DFT results

According to r2SCAN+rVV10 with HSE06 band edges, tetragonal SnO2 (100) on top of rock-salt TmN (100) (remark: 4f levels left out) has a VBO (SnO2 − TmN) of -3.22 eV and a CBO (SnO2 − TmN) of -1.30 eV.
According to r2SCAN, triclinic La2SiO4(CN2) in P-1 has an electron polaron coupling constant α of 9.47, a hole Fröhlich coupling constant of 5.11, a polaron binding energy Ep (holes) of 287 meV and an average LO phonon energy of 53 meV.
Experiment gives FeF2 (rutile, P42/mnm) a density of 4.28 g/cm³ and a bulk modulus of 100 GPa (single crystal, 298 K, isothermal, K' fixed at 4.65, X-ray diffraction compression). According to r2SCAN+U, monoclinic FeF2 (ferrous fluoride) in C2/m has an elastic shear modulus of 18.5 GPa, a Young's modulus (Y) of 49.7 GPa, a ν of 0.34, a crystallographic density Dx of 4.08 g/cm3, an inverse volume compressibility of 33.6 GPa and a universal elastic anisotropy index of 4.7.
At the r2SCAN level, trigonal sodium lithium lanthanum antimonide (NaLi2LaSb2) in P-3m1 shows a ΔEf of -1.02 eV atom⁻¹.
According to r2SCAN with HSE06 band edges, a Mg monovacancy (V_Mg) in pyrope garnet Mg3Al2Si3O12 (remark: further charges may be stable) has a no-phonon line energy for electron trapping by the defect in charge state -1 of 4.78 eV, a lattice reorganization energy λ (e⁻ capture, initial q = -1) of 1.52 eV, a ⟨ħω⟩ (e⁻ capture, initial q = -1) of 78 meV, a lower limit of the Huang-Rhys parameter for electron capture at q = -1 of 19.4, a classical electron capture barrier ΔEb (initial charge -1) of 1.76 eV and a PL peak position for radiative electron capture by the -1 charge state of 3.27 eV.
According to r2SCAN, ScIr on α-Ga2O3(0001) has an interfacial energy γ of -0.89 J/m2.
At the r2SCAN + SOC level, electrons in rhombohedral potassium lead fluoride (K4PbF6) in R-3c (remark: The electrons are so heavy that they may hop rather than move in bands, which the calculation assumes) shows a thermopower S with 1e+18 carriers/cm³ at 900 K of -806 uV/K, a thermopower S with 1e+19 carriers/cm³ at 900 K of -608 uV/K, a thermopower S with 1e+20 carriers/cm³ at 900 K of -408 uV/K and a thermopower S with 1e+21 carriers/cm³ at 900 K of -203 uV/K.
According to r2SCAN+rVV10, amorphous Si32Ge25Se43 (remark: a learned potential made the glass) has a dens. of 3.900 g/cm3, a Young's modulus (Y) of 39.472 GPa, a mean coordination of 3.137, an average bond distance of 2.383 angstrom and an energy of formation from the elements of -0.144 eV atom⁻¹.
According to PBEsol, orthorhombic HfGe2 (hafnium digermanide) in Cmcm (-1% axial strain in the [001] direction) (remark: without LO-TO splitting) has a highest optical phonon frequency at Γ of 245 cm-1.
Experiment gives HgCl2 (Pnma) a band gap of 4.4 eV. At the rVV10 level, orthorhombic HgCl2 (mercury dichloride) in Pnma shows a calculated smallest direct gap of 2.806 eV.
At the r2SCAN+rVV10 level, trigonal Sr3Te2Se in P-3m1 shows a one-dimensional rms displacement of Sr atoms at 298 K of 0.104 angstrom, a one-dimensional rms displacement of Te atoms at 298 K of 0.101 angstrom and a one-dimensional rms displacement of Se atoms at 298 K of 0.101 angstrom.
According to r2SCAN+rVV10 with HSE06 band edges, S-site F (F_S) in monoclinic As2SeS2 in P2_1/c (4e Wyckoff site, (x, y, z) = (0.37, 0.63, 0.38)) (remark: further charges may be stable) has a zero-phonon line for hole capture in charge state -1 of 1.18 eV, a lattice relaxation energy for hole capture by the -1 charge state of 0.44 eV, a mean phonon energy of the q → q + 1 hole-capture transition with q = -1 of 15 meV, a lower bound on the Huang–Rhys factor S for hole capture in charge state -1 of 29.2, a classical barrier for nonradiative hole capture in charge state -1 of 0.31 eV and a PL peak position for radiative hole capture by the -1 charge state of 0.74 eV.
Measurements on LuSI (hexagonal) find a density of 5.7 g/cm³ (X-ray density). According to HSE06, orthorhombic LuSI in Pmmn has a calculated minimum direct band gap of 3.67 eV, a crystallographic density Dx of 5.06 g/cm3 and a signed distance to the hull of all other phases (positive above) of -29 meV per atom.
At the r2SCAN level, monoclinic MnNi3Cu intermetallic in C2 shows a Ni–Ni nearest-neighbor distance of 2.46 angstrom, a closest Mn–Ni contact distance of 2.47 angstrom, a closest Ni–Cu contact distance of 2.49 angstrom and a Cu–Cu nearest-neighbor distance of 2.50 angstrom.
At the r2SCAN level, hexagonal sodium niobium sulfide (NaNbS2) in P6_3/mmc shows a lattice vibrational free energy at 50 K of 46 meV per atom, a lattice vibrational free energy at 100 K of 44 meV per atom, a lattice vibrational free energy at 200 K of 33 meV per atom, a lattice vibrational free energy at 298 K of 13 meV per atom, a lattice vibrational free energy at 600 K of -91 meV per atom and a lattice vibrational free energy at 1000 K of -286 meV per atom.
According to r2SCAN, Na2Ba2UO2S4 in P-1 has an avg. on-site spring constant k of Na of 34 N/m, an avg. on-site spring constant k of Ba of 76 N/m, an avg. on-site spring constant k of U of 548 N/m, an avg. on-site spring constant k of O of 179 N/m and an avg. on-site spring constant k of S of 82 N/m.
At the r2SCAN level, In2AlN3 in Cmc21 shows a N 2p PDOS per atom integrated over occupied states of 4.3 and a VBM-referenced center of mass of the occupied N 2p partial DOS of -2.16 eV.
At the r2SCAN level, Ni2RhSb6 in P-31m shows a Ni 3d PDOS per atom integrated over occupied states of 8.9, a centroid of the occupied Ni 3d PDOS (EF = 0) of -2.45 eV, a Rh 4d PDOS per atom integrated over occupied states of 8.4, a centroid of the occupied Rh 4d PDOS (EF = 0) of -2.71 eV, a Sb 5s PDOS per atom integrated over occupied states of 1.7 and a centroid of the occupied Sb 5s PDOS (EF = 0) of -9.32 eV.
According to r2SCAN+rVV10, amorphous Zn58Ga24Mg18 oxide (remark: a learned potential made the glass; this method failed its lab check; its conductivities tend to be low) has a κAF at 600 K of 0.910 W/(m K).
At the HSE06 level, N-site C (C_N) (site 2 of 2) in hexagonal hafnium chromium nitride (Hf4CrN3) in P6_3/mmc (16.7% C doping) shows a max. atomic spin moment ms of 3.350 Bohr magnetons.
According to HSE06, rhombohedral thallium indium neptunium iodide (TlIn2NpI6) in R3 has a calculated VBM–CBM gap of 2.88 eV.
At the r2SCAN level, monoclinic iron rhodium boride (Fe9Rh3B4) in Pm shows a ⟨V_Bader⟩(Fe) of 10.1 Å3, a ⟨V_Bader⟩(Rh) of 14.9 Å3 and a ⟨V_Bader⟩(B) of 8.2 Å3.
According to r2SCAN with HSE06 band edges, H at an interstitial site (H_i) in triclinic GeAt4O12 in P-1 has a (+1/0) level relative to the valence band maximum of 2.19 eV and a (+1/0) level's depth below the conduction band minimum of 1.11 eV.
According to r2SCAN, tetragonal SrPaO2N in I4/mcm has an avg. Bader charge (Sr) of 1.59 e, an avg. Bader charge (Pa) of 2.75 e, an avg. Bader charge (O) of -1.35 e and an avg. Bader charge (N) of -1.65 e.
According to r2SCAN, orthorhombic Ca2Zn3Se4Te in Imm2 has a mh* (harmonic average over directions) of 1.020 m_0.
According to r2SCAN, rhombohedral Sc2CSb in R-3m has a plasma frequency ωp of 4.41 eV, a √⟨v_F²⟩ of 6.97 ×10⁵ m/s, a ρ0 × λ of 21.2 ×10⁻¹⁶ Ω m², a lowest free-carrier plasma energy of 1.27 eV, a maximum plasma energy ħω_p of 5.32 eV and a best-axis ρλ of 15.0 ×10⁻¹⁶ Ω m².
At the HSE06 level, Li on Ga's site next to interstitial F in wurtzite GaN in P63mc (remark: Li_Ga–F_i(+1) can rearrange into a lower defect; Li_Ga–F_i can rearrange into a lower defect; F_i can rearrange into a lower defect) shows a binding energy Eb for Fermi level at the valence band maximum (positive if bound) of 2.13 eV.
At the r2SCAN level, the (0 1 0) surface of monoclinic yttrium rhodium silicide (Y3RhSi3) in C2/m (terminated by Y3RhSi3 over Y3RhSi3) shows a surface energy of 1.76 J/m2.
According to r2SCAN, trigonal CsNa(NH2)2 in P3_221 has a mean atomic volume of 14.3 Å^3/atom.
According to r2SCAN+rVV10, the (0 1 0) surface of triclinic CrH16C8O2Br2 in P-1 (terminated by a half-occupied layer of H over a half-occupied layer of H and HC) has a surface energy of 0.16 J/m2.
According to r2SCAN, orthorhombic hafnium zirconium germanide (HfZr3Ge2) in Fmm2 has a DOS at EF with SOC of 0.46 per eV per atom.
According to r2SCAN, hexagonal ScAuSn intermetallic in P6_3mc has an avg. Bader charge (Sc) of 1.59 e, an avg. Bader charge (Au) of -1.45 e and an avg. Bader charge (Sn) of -0.14 e.